[PBEsol] BaMnWO6 [P312, #149]: elastic constant C33 = 115.8 GPa, elastic constant C44 = 33.93 GPa, largest spin moment on one atom = 2.522 μB, Poisson's ratio (Hill average) = 0.323, longitudinal speed of sound in a polycrystal = 5.047 km/s, transverse speed of sound in a polycrystal = 2.581 km/s
[PBEsol] La2TiGeO7 [Cmc21, #36] (remark: doubtful): hole mass (harmonic mean over directions) = 3.248 m_e
[r2SCAN] Na3BS3 [C2/c, #15]: distance to the next valence band = 0.00 eV
[r2SCAN] Ta3Ru5 [Cmmm]: states at the Fermi level = 0.57 per eV per atom
[r2SCAN+rVV10] Bi3Sb2 [Cm, #8]: plasma frequency = 0.73 eV, rms Fermi velocity = 4.36 ×10⁵ m/s, resistivity times mean free path = 439 ×10⁻¹⁶ Ω m², lowest plasma frequency = 0.67 eV, highest plasma frequency = 0.81 eV, resistivity times mean free path along best axis = 349 ×10⁻¹⁶ Ω m²
[r2SCAN] Hf2AlSi [P21/m, #11]: states at Fermi level with spin-orbit coupling = 0.48 per eV per atom, cohesive energy with spin-orbit coupling = 5.74 eV/atom
[PBEsol] Y2Cu3In [Cm, #8] (remark: without LO-TO splitting): highest zone-center phonon = 200 cm-1
[r2SCAN+rVV10 shifted to the HSE06 gap] CsCl-type RbI [Pm-3m, #221]: onset of direct absorption at 10 per μm = 5.59 eV, direct absorption at 589 nm = 0.00 per μm, efficiency of an ideal solar cell 0.5 μm thick by direct absorption = 0.0 %
[LDA] Rh2Cu [I4/mmm]: volume = 12.6 Å³/atom
[r2SCAN] Rb2BaPa2O7 [I4/mmm, #139]: nearest neighbours (Pa–O) = 2.01 Å, nearest neighbours (Rb–O) = 2.82 Å, nearest neighbours (Ba–O) = 2.96 Å
[HSE06] O-Zr-Si glass (16.7 at.% Zr and 16.7 at.% Si, balance O), N dopant on an O site (N_O), arithmetic mean over sites, Fermi level at EV, with respect to molecular N2 and molecular O2 (remark: this method failed its lab check; a learned potential made the glass): formation energy (charge +1) = 3.32 eV, formation energy (charge 0) = 5.31 eV, formation energy (charge -1) = 7.50 eV
[r2SCAN] Ca2SnGe2 [P4/mbm, #127]: field gradient Vzz (Ca) = 1.67 ×10²¹ V/m², field gradient's asymmetry (Ca) = 0.46, quadrupole coupling size (Ca) = 1.65 MHz, highest NQR line (Ca) = 0.346 MHz, field gradient Vzz (Sn) = -17.9 ×10²¹ V/m², field gradient's asymmetry (Sn) = 0.00